Ra2 S6 U1 [P4₂/nmc] was studied in r2SCAN+rVV10, where its energy above the convex hull equals 0.0 meV/atom, its E_coh per atom equals 4.82 eV per atom, its D_calc equals 6.00 g/cc and its heat of formation with spin-orbit effects included equals -1.728 eV per atom. Br3 Sc1 [C2/m] was studied in r2SCAN+rVV10, where its energy above the convex hull equals 0.0 meV/atom, its E_coh per atom equals 4.12 eV per atom and its D_calc equals 3.92 g/cc. In the lab, Br3 Sc1 (R-3) shows a cohesive energy of 3.68 eV per atom (heats of formation) and a density of 3.914 g/cm³. Within r2SCAN+rVV10, Cl12 K4 Rh1 Sb1 [P4/mmm] is found to have an energy above the convex hull of 0.0 meV/atom, an E_coh per atom of 3.16 eV per atom, a D_calc of 2.87 g/cc and a heat of formation with spin-orbit effects included of -1.595 eV per atom. RbRh(SO4)2 [C2/m] was studied in r²SCAN, where its energy above the convex hull equals 0.0 meV/atom, its E_coh per atom equals 4.39 eV per atom and its D_calc equals 3.72 g/cc. F6 Ga1 Li1 Pb1 [P312] was studied in r²SCAN, where its energy above the convex hull equals 0.0 meV/atom, its E_coh per atom equals 4.27 eV per atom, its D_calc equals 5.44 g/cc and its heat of formation with spin-orbit effects included equals -2.838 eV per atom. Se4 Te1 [Cc] was studied in r2SCAN+rVV10, where its energy above the convex hull equals 117 meV/atom, its E_coh per atom equals 2.55 eV per atom, its D_calc equals 4.58 g/cc and its heat of formation with spin-orbit effects included equals 0.111 eV per atom. K2ScNpSe4 [P2/m] was studied in r2SCAN+rVV10, where its energy above the convex hull equals 21 meV/atom, its E_coh per atom equals 4.55 eV per atom and its D_calc equals 5.01 g/cc. Within r2SCAN+U, Ag5 Co2 F12 [C2/m] is found to have an energy above the convex hull of 21 meV/atom and a D_calc of 5.44 g/cc. K2 Mn1 O12 W3 [R3̄m] was studied in r2SCAN+U, where its energy above the convex hull equals 32 meV/atom and its D_calc equals 5.62 g/cc. Mn1 Sc1 Te3 Tl1 [Cmcm] was studied in r2SCAN+rVV10, where its energy above the convex hull equals 9 meV/atom, its E_coh per atom equals 3.82 eV per atom, its D_calc equals 6.40 g/cc and its heat of formation with spin-orbit effects included equals -0.868 eV per atom. Within r2SCAN+rVV10, PaCl4F [I4/m] is found to have an energy above the convex hull of 23 meV/atom, an E_coh per atom of 4.68 eV per atom, a D_calc of 3.91 g/cc and a heat of formation with spin-orbit effects included of -2.525 eV per atom. Am(BH4)2 [Fdd2] was studied in r²SCAN, where its energy above the convex hull equals 0.0 meV/atom, its E_coh per atom equals 3.38 eV per atom, its D_calc equals 4.04 g/cc and its heat of formation with spin-orbit effects included equals -0.332 eV per atom. Within r2SCAN+rVV10, Fr5BrF4 [C2/m] is found to have an energy above the convex hull of 50 meV/atom, a D_calc of 6.56 g/cc and a heat of formation with spin-orbit effects included of -2.616 eV per atom. Al2 Os1 [I4/mmm] was studied in r²SCAN, where its energy above the convex hull equals 0.0 meV/atom, its E_coh per atom equals 5.73 eV per atom, its D_calc equals 9.79 g/cc and its heat of formation with spin-orbit effects included equals -0.611 eV per atom. paramelaconite (Cu₄O₃) was studied in r²SCAN, where its energy above the convex hull equals 13 meV/atom, its E_coh per atom equals 4.09 eV per atom and its D_calc equals 6.06 g/cc. In the lab, it shows a density of 6.04 g/cm³ (paramelaconite, tetragonal). Bi1 N1 Sr3 [P6₃/mmc] was studied in r2SCAN+rVV10, where its energy above the convex hull equals 19 meV/atom, its E_coh per atom equals 3.73 eV per atom, its D_calc equals 5.55 g/cc and its heat of formation with spin-orbit effects included equals -1.075 eV per atom. Within r2SCAN+rVV10, Cd1 Mg1 S1 Se1 [R3m] is found to have an energy above the convex hull of 68 meV/atom, an E_coh per atom of 3.38 eV per atom and a D_calc of 4.05 g/cc. C₂₈H₃₀O₂S₂ [P1̄] was studied in r2SCAN+rVV10, where its energy above the convex hull equals 138 meV/atom, its E_coh per atom equals 4.90 eV per atom and its D_calc equals 1.35 g/cc. Within r2SCAN+U, Eu1 Fe6 O34 P8 Rb7 [P1̄] is found to have an energy above the convex hull of 0.0 meV/atom and a D_calc of 3.76 g/cc. Within r²SCAN, Al1 Cu1 F6 K1 [Pnma] is found to have an energy above the convex hull of 0.0 meV/atom, an E_coh per atom of 4.57 eV per atom and a D_calc of 3.56 g/cc. Within r²SCAN, Al1 F4 In1 [I4/mcm] is found to have an energy above the convex hull of 39 meV/atom, an E_coh per atom of 4.75 eV per atom and a D_calc of 4.41 g/cc. Within r2SCAN+U, Cl4 I2 K2 U1 [C2/m] is found to have an energy above the convex hull of 9 meV/atom and a D_calc of 3.51 g/cc. Ba1 F8 Mn1 Sn2 [P1̄] was studied in r2SCAN+U+rVV10, where its energy above the convex hull equals 76 meV/atom, its D_calc equals 5.18 g/cc and its heat of formation with spin-orbit effects included equals -2.946 eV per atom. C₇H₁₅BF₃N₃O₃S [P1̄] was studied in r2SCAN+rVV10, where its energy above the convex hull equals 362 meV/atom, its E_coh per atom equals 4.27 eV per atom and its D_calc equals 1.60 g/cc.